When La3Ag4Zn4 (space group Immm) is calculated with r2SCAN, the energy above the ground-state hull is 52 meV/atom, the cohesion energy is 2.93 eV atom⁻¹, the DOS at the Fermi level is 0.80 per eV per atom, the Sommerfeld constant without mass enhancement is 20.7 mJ/(mol K²) and the crystal density is 7.57 g/cc.
We ran r2SCAN on SrPd2Sb (space group #62) and found that its energy above the ground-state hull is 13 meV/atom, its cohesion energy is 3.97 eV atom⁻¹, its DOS at the Fermi level is 0.33 per eV per atom, its Sommerfeld constant without mass enhancement is 3.16 mJ/(mol K²), its crystal density is 7.77 g/cc and its formation enthalpy with spin-orbit coupling is -0.833 eV atom⁻¹.
We ran r2SCAN on Sc10Sn3Bi3 (space group #189) and found that its energy above the ground-state hull is 6 meV/atom, its cohesion energy is 4.28 eV atom⁻¹, its DOS at the Fermi level is 0.59 per eV per atom, its Sommerfeld constant without mass enhancement is 22.2 mJ/(mol K²), its crystal density is 6.23 g/cc and its formation enthalpy with spin-orbit coupling is -0.709 eV atom⁻¹.
When Y2Ni2Sn (space group #71) is calculated with r2SCAN, the energy above the ground-state hull is 19 meV/atom, the cohesion energy is 4.75 eV atom⁻¹, the DOS at the Fermi level is 0.67 per eV per atom, the Sommerfeld constant without mass enhancement is 7.90 mJ/(mol K²), the crystal density is 6.93 g/cc and the formation enthalpy with spin-orbit coupling is -0.586 eV atom⁻¹.
We ran r2SCAN on Ti4Fe2Ga5 (space group #10) and found that its energy above the ground-state hull is 84 meV/atom, its cohesion energy is 4.19 eV atom⁻¹, its DOS at the Fermi level is 0.46 per eV per atom, its Sommerfeld constant without mass enhancement is 12.0 mJ/(mol K²) and its crystal density is 6.52 g/cc.
When MnPd9Ag2 (space group #123) is calculated with r2SCAN, the energy above the ground-state hull is 12 meV/atom, the cohesion energy is 3.97 eV atom⁻¹, the DOS at the Fermi level is 0.85 per eV per atom, the Sommerfeld constant without mass enhancement is 23.9 mJ/(mol K²) and the crystal density is 11.15 g/cc.
When CaIrPtSi2 (space group #129) is calculated with r2SCAN, the energy above the ground-state hull is 0.0 meV/atom, the cohesion energy is 5.88 eV atom⁻¹, the DOS at the Fermi level is 0.37 per eV per atom, the Sommerfeld constant without mass enhancement is 4.40 mJ/(mol K²), the crystal density is 9.46 g/cc and the formation enthalpy with spin-orbit coupling is -1.018 eV atom⁻¹.
When Pd2Zn (space group #139) is calculated with r2SCAN, the energy above the ground-state hull is 13 meV/atom, the cohesion energy is 3.69 eV atom⁻¹, the DOS at the Fermi level is 0.30 per eV per atom, the Sommerfeld constant without mass enhancement is 2.13 mJ/(mol K²) and the crystal density is 10.81 g/cc.
We ran r2SCAN on Sc3GaO (space group #12) and found that its energy above the ground-state hull is 85 meV/atom, its cohesion energy is 5.11 eV atom⁻¹, its DOS at the Fermi level is 0.50 per eV per atom, its Sommerfeld constant without mass enhancement is 5.85 mJ/(mol K²) and its crystal density is 4.08 g/cc.
When Sc2Rh4Ir2B (space group #139) is calculated with r2SCAN, the energy above the ground-state hull is 0.0 meV/atom, the cohesion energy is 6.40 eV atom⁻¹, the DOS at the Fermi level is 0.49 per eV per atom, the Sommerfeld constant without mass enhancement is 10.35 mJ/(mol K²), the crystal density is 11.72 g/cc and the formation enthalpy with spin-orbit coupling is -0.813 eV atom⁻¹.
We ran r2SCAN on TaNbSn4 (space group #140) and found that its energy above the ground-state hull is 98 meV/atom, its cohesion energy is 4.55 eV atom⁻¹, its DOS at the Fermi level is 0.43 per eV per atom, its Sommerfeld constant without mass enhancement is 6.00 mJ/(mol K²), its crystal density is 9.15 g/cc and its formation enthalpy with spin-orbit coupling is 0.020 eV atom⁻¹.
When La6Ni2Au (space group #71) is calculated with r2SCAN, the energy above the ground-state hull is 15 meV/atom, the cohesion energy is 4.37 eV atom⁻¹, the DOS at the Fermi level is 0.84 per eV per atom, the Sommerfeld constant without mass enhancement is 17.73 mJ/(mol K²), the crystal density is 7.42 g/cc and the formation enthalpy with spin-orbit coupling is -0.343 eV atom⁻¹.
We ran r2SCAN on MgIr2Sn (space group #123) and found that its energy above the ground-state hull is 25 meV/atom, its cohesion energy is 5.16 eV atom⁻¹, its DOS at the Fermi level is 0.31 per eV per atom, its Sommerfeld constant without mass enhancement is 2.96 mJ/(mol K²), its crystal density is 13.88 g/cc and its formation enthalpy with spin-orbit coupling is -0.330 eV atom⁻¹.
When CaRuCuGe2 (space group #119) is calculated with r2SCAN, the energy above the ground-state hull is 62 meV/atom, the cohesion energy is 4.43 eV atom⁻¹, the DOS at the Fermi level is 0.56 per eV per atom, the Sommerfeld constant without mass enhancement is 6.65 mJ/(mol K²) and the crystal density is 6.62 g/cc.
We ran r2SCAN+U+rVV10 on NaPbCu2Cl6 (space group #1) and found that its energy above the ground-state hull is 41 meV/atom, its DOS at the Fermi level is 0.13 per eV per atom, its Sommerfeld constant without mass enhancement is 3.1 mJ/(mol K²), its crystal density is 4.23 g/cc and its formation enthalpy with spin-orbit coupling is -1.132 eV atom⁻¹.
We ran r2SCAN on Ca2Pt7GaAs3 (space group I-4m2) and found that its energy above the ground-state hull is 31 meV/atom, its cohesion energy is 5.03 eV atom⁻¹, its DOS at the Fermi level is 0.33 per eV per atom, its Sommerfeld constant without mass enhancement is 10.0 mJ/(mol K²), its crystal density is 12.36 g/cc and its formation enthalpy with spin-orbit coupling is -0.741 eV atom⁻¹.
When Ba3Cu4As4 (space group #12) is calculated with r2SCAN, the energy above the ground-state hull is 22 meV/atom, the cohesion energy is 3.77 eV atom⁻¹, the DOS at the Fermi level is 0.16 per eV per atom, the Sommerfeld constant without mass enhancement is 4.1 mJ/(mol K²) and the crystal density is 6.14 g/cc.
We ran r2SCAN on LaY2GaN (space group #123) and found that its energy above the ground-state hull is 82 meV/atom, its cohesion energy is 4.98 eV atom⁻¹, its DOS at the Fermi level is 0.39 per eV per atom, its Sommerfeld constant without mass enhancement is 4.55 mJ/(mol K²) and its crystal density is 5.79 g/cc.
We ran r2SCAN on Y5Rh3 (space group P-1) and found that its energy above the ground-state hull is 20 meV/atom, its cohesion energy is 5.33 eV atom⁻¹, its DOS at the Fermi level is 0.75 per eV per atom, its Sommerfeld constant without mass enhancement is 14.16 mJ/(mol K²) and its crystal density is 6.43 g/cc.
When LaNiCuZn (space group #160) is calculated with r2SCAN, the energy above the ground-state hull is 19 meV/atom, the cohesion energy is 3.78 eV atom⁻¹, the DOS at the Fermi level is 0.75 per eV per atom, the Sommerfeld constant without mass enhancement is 7.04 mJ/(mol K²) and the crystal density is 7.28 g/cc.
When LaTi2Ga4 (space group I4/mmm) is calculated with r2SCAN, the energy above the ground-state hull is 102 meV/atom, the cohesion energy is 4.07 eV atom⁻¹, the DOS at the Fermi level is 0.57 per eV per atom, the Sommerfeld constant without mass enhancement is 9.31 mJ/(mol K²) and the crystal density is 6.47 g/cc.
When Zn7In (space group #225) is calculated with r2SCAN, the energy above the ground-state hull is 102 meV/atom, the cohesion energy is 1.49 eV atom⁻¹, the DOS at the Fermi level is 0.31 per eV per atom, the Sommerfeld constant without mass enhancement is 5.92 mJ/(mol K²) and the crystal density is 7.51 g/cc.
When TlAmSe2 (space group #166) is calculated with r2SCAN+rVV10, the energy above the ground-state hull is 0.0 meV/atom, the cohesion energy is 3.94 eV atom⁻¹, the DOS at the Fermi level is 0.51 per eV per atom, the Sommerfeld constant without mass enhancement is 4.80 mJ/(mol K²), the crystal density is 8.50 g/cc and the formation enthalpy with spin-orbit coupling is -1.340 eV atom⁻¹.
When Ce4Sb3 (space group #220) is calculated with r2SCAN+rVV10, the energy above the ground-state hull is 0.0 meV/atom, the cohesion energy is 4.90 eV atom⁻¹, the DOS at the Fermi level is 0.45 per eV per atom, the Sommerfeld constant without mass enhancement is 7.42 mJ/(mol K²), the crystal density is 7.00 g/cc and the formation enthalpy with spin-orbit coupling is -1.212 eV atom⁻¹. As measured, it has a Sommerfeld coefficient of 639.8 mJ/(mol K²) (Th3P4 type, high-temperature value, above magnetic transition, zero field).